formula, symmetry, system, lab value, functional, remark, result
fcc Co, -, -, Co (P63/mmc): Sommerfeld coefficient 4.73 mJ/(mol K²) (low-temperature specific heat), PBEsol+DMFT, -, electronic heat capacity coefficient γ 10.70 mJ/(mol K²)
SnGa2Pd8, #12, -, -, r2SCAN, -, energy above hull 35 meV/atom; cohesive energy 4.30 eV/atom; states at Fermi level 0.36 per eV per atom; unenhanced Sommerfeld coefficient 9.3 mJ/(mol K²); density 10.93 g/cm³; formation energy with spin-orbit coupling -0.505 eV/atom
TiHf3Sb2As2, #156, -, -, r2SCAN, -, energy above hull 1 meV/atom; cohesive energy 5.23 eV/atom; states at Fermi level 0.29 per eV per atom; unenhanced Sommerfeld coefficient 5.52 mJ/(mol K²); density 9.64 g/cm³; formation energy with spin-orbit coupling -0.903 eV/atom
Rh4Dy3Ge13, #223, -, -, r2SCAN, -, energy above hull 73 meV/atom; states at Fermi level 0.27 per eV per atom; unenhanced Sommerfeld coefficient 12.8 mJ/(mol K²); density 8.53 g/cm³
GaPt6Ni8, #2, -, -, r2SCAN, -, energy above hull 45 meV/atom; cohesive energy 5.10 eV/atom; states at Fermi level 0.96 per eV per atom; unenhanced Sommerfeld coefficient 33.8 mJ/(mol K²); density 14.75 g/cm³; formation energy with spin-orbit coupling -0.152 eV/atom
Mn5Cr4V, #123, -, -, r2SCAN, -, energy above hull 7 meV/atom; cohesive energy 3.52 eV/atom; states at Fermi level 0.54 per eV per atom; unenhanced Sommerfeld coefficient 12.7 mJ/(mol K²); density 6.33 g/cm³
WPO5, P212121, -, -, r²SCAN+U, -, isochoric heat capacity (50 K) 16.8 J/(mol K); isochoric heat capacity (100 K) 45.5 J/(mol K); isochoric heat capacity (200 K) 89.6 J/(mol K); isochoric heat capacity (298 K) 116.2 J/(mol K); isochoric heat capacity (600 K) 151.9 J/(mol K); isochoric heat capacity (1000 K) 165.2 J/(mol K)
spinel Cr2CoO4, -, -, "standard entropy 126.8 J/(mol K) (spinel, 298 K)", r²SCAN+U, -, vibrational entropy (50 K) 2.8 J/(mol K); vibrational entropy (100 K) 16.8 J/(mol K); vibrational entropy (200 K) 59.5 J/(mol K); vibrational entropy (298 K) 103.6 J/(mol K); vibrational entropy (600 K) 205.1 J/(mol K); vibrational entropy (1000 K) 289.1 J/(mol K)
Ni6SnTeSe, I4mm, -, -, r2SCAN, -, energy above hull 28 meV/atom; cohesive energy 4.18 eV/atom; states at Fermi level 0.55 per eV per atom; unenhanced Sommerfeld coefficient 11.70 mJ/(mol K²); density 8.69 g/cm³; formation energy with spin-orbit coupling -0.182 eV/atom
Mg2Mn3CrS8, C2/m, -, -, r2SCAN, -, energy above hull 56 meV/atom; cohesive energy 3.99 eV/atom; states at Fermi level 0.19 per eV per atom; unenhanced Sommerfeld coefficient 6.4 mJ/(mol K²); density 3.23 g/cm³
NbBaO3, #65, with the lattice vectors of SrNbO3, -, PBEsol+DMFT, -, electronic heat capacity coefficient γ 3.955 mJ/(mol K²)
"amorphous copper-zirconium-silicon (70 at.% Cu, 18 at.% Zr and 12 at.% Si)", -, -, -, r2SCAN, a learned potential made the glass, vibrational entropy at 300 K 4.04 k_B per atom; zero-point energy 32.1 meV/atom
Sn2Fe10NiBa2O22, #164, -, -, r²SCAN+U, -, isochoric heat capacity (50 K) 92 J/(mol K); isochoric heat capacity (100 K) 281 J/(mol K); isochoric heat capacity (200 K) 566 J/(mol K); isochoric heat capacity (298 K) 714 J/(mol K); isochoric heat capacity (600 K) 858 J/(mol K); isochoric heat capacity (1000 K) 899 J/(mol K)
CoZr3Hf3Sb2, #189, -, -, r2SCAN, -, energy above hull 0.0 meV/atom; cohesive energy 5.71 eV/atom; states at Fermi level 0.65 per eV per atom; unenhanced Sommerfeld coefficient 13.68 mJ/(mol K²); density 9.84 g/cm³; formation energy with spin-orbit coupling -0.606 eV/atom
ScSiSe3, R-3, -, -, r²SCAN+rVV10, -, vibrational entropy (50 K) 17.0 J/(mol K); vibrational entropy (100 K) 54.0 J/(mol K); vibrational entropy (200 K) 115.5 J/(mol K); vibrational entropy (298 K) 158.5 J/(mol K); vibrational entropy (600 K) 241.0 J/(mol K); vibrational entropy (1000 K) 304.0 J/(mol K)
AuTa5S, #216, -, -, r2SCAN, -, isochoric heat capacity (50 K) 59.5 J/(mol K); isochoric heat capacity (100 K) 118.3 J/(mol K); isochoric heat capacity (200 K) 155.4 J/(mol K); isochoric heat capacity (298 K) 165.2 J/(mol K); isochoric heat capacity (600 K) 172.2 J/(mol K); isochoric heat capacity (1000 K) 173.6 J/(mol K)
Ga2Co21B6, #225, -, -, r2SCAN, -, vibrational entropy (50 K) 41 J/(mol K); vibrational entropy (100 K) 177 J/(mol K); vibrational entropy (200 K) 473 J/(mol K); vibrational entropy (298 K) 705 J/(mol K); vibrational entropy (600 K) 1166 J/(mol K); vibrational entropy (1000 K) 1525 J/(mol K)
Rh3RuLa2Si2P2, #5, -, -, PBEsol+DMFT, -, electronic heat capacity coefficient γ 13.56 mJ/(mol K²)
Cd2Ba3Sb4, #12, -, -, r²SCAN+rVV10, -, energy above hull 0.0 meV/atom; cohesive energy 3.24 eV/atom; states at Fermi level 0.11 per eV per atom; unenhanced Sommerfeld coefficient 2.34 mJ/(mol K²); density 5.96 g/cm³; formation energy with spin-orbit coupling -0.967 eV/atom
Ru2TaGe, #225, -, -, PBEsol+DMFT, -, electronic heat capacity coefficient γ 13.540 mJ/(mol K²)
Pd4AuSc, #216, -, -, PBEsol+DMFT, -, electronic heat capacity coefficient γ 9.456 mJ/(mol K²)
CuSr, #194, -, -, r²SCAN+rVV10, -, vibrational entropy (50 K) 13.2 J/(mol K); vibrational entropy (100 K) 36.0 J/(mol K); vibrational entropy (200 K) 66.8 J/(mol K); vibrational entropy (298 K) 86.0 J/(mol K); vibrational entropy (600 K) 120.4 J/(mol K); vibrational entropy (1000 K) 145.8 J/(mol K)
MnHfGe, #189, -, -, r2SCAN, -, energy above hull 0.0 meV/atom; cohesive energy 5.12 eV/atom; states at Fermi level 0.39 per eV per atom; unenhanced Sommerfeld coefficient 2.76 mJ/(mol K²); density 10.23 g/cm³; formation energy with spin-orbit coupling -0.632 eV/atom
Ni5Ta, #189, -, -, PBEsol+DMFT, -, electronic heat capacity coefficient γ 14.508 mJ/(mol K²)
Pd9MnCr2, #123, -, -, r2SCAN, -, energy above hull 8 meV/atom; cohesive energy 4.15 eV/atom; states at Fermi level 1.16 per eV per atom; unenhanced Sommerfeld coefficient 32.8 mJ/(mol K²); density 10.46 g/cm³
Al2AgPd8, #71, -, -, r2SCAN, -, energy above hull 47 meV/atom; cohesive energy 4.34 eV/atom; states at Fermi level 0.42 per eV per atom; unenhanced Sommerfeld coefficient 10.8 mJ/(mol K²); density 10.07 g/cm³
La4SiSe2S, #10, -, -, r²SCAN+rVV10, -, energy above hull 10 meV/atom; cohesive energy 5.77 eV/atom; states at Fermi level 0.41 per eV per atom; unenhanced Sommerfeld coefficient 7.68 mJ/(mol K²); density 5.72 g/cm³
Pb3I2O6Cl4, #15, -, -, r2SCAN, -, isochoric heat capacity (50 K) 136 J/(mol K); isochoric heat capacity (100 K) 228 J/(mol K); isochoric heat capacity (200 K) 296 J/(mol K); isochoric heat capacity (298 K) 326 J/(mol K); isochoric heat capacity (600 K) 358 J/(mol K); isochoric heat capacity (1000 K) 368 J/(mol K)
NbFe4B2, -, "(100) film, about 8 Å thick (on the ordered crystal's own axes), with Os for the outermost Fe", -, PBEsol+DMFT, -, electronic heat capacity coefficient γ 24.808 mJ/(mol K²)
Mo3Ir, Pm-3n, -, -, PBEsol+DMFT, -, electronic heat capacity coefficient γ 12.664 mJ/(mol K²)
Zn2Au2La, #139, -, -, r2SCAN, -, energy above hull 1 meV/atom; cohesive energy 3.36 eV/atom; states at Fermi level 0.57 per eV per atom; unenhanced Sommerfeld coefficient 6.70 mJ/(mol K²); density 10.56 g/cm³; formation energy with spin-orbit coupling -0.642 eV/atom
FeAg2F5, #71, -, -, r²SCAN+U, -, isochoric heat capacity (50 K) 56.8 J/(mol K); isochoric heat capacity (100 K) 107.2 J/(mol K); isochoric heat capacity (200 K) 156.8 J/(mol K); isochoric heat capacity (298 K) 176.8 J/(mol K); isochoric heat capacity (600 K) 192.8 J/(mol K); isochoric heat capacity (1000 K) 196.8 J/(mol K)